Calculated properties

Au3Cu12Pd (#123) | r2SCAN (remark: metallic, and in good metals electrons carry most of the heat) | K/G 2.85 | speed of sound (longitudinal) 4.52 km s⁻¹ | transverse acoustic velocity 2.21 km s⁻¹ | mean sound velocity v_m 2.48 km s⁻¹ | T_Debye 315 K | κ_ph,min 0.91 W m-1 K-1
Zn5Cu4Rh (#123) | r2SCAN | spectral width of the indefinite-permittivity range 0.00 eV | mean imaginary dielectric constant ε₂ due to interband transitions at wavelengths of 800 to 2500 nm 40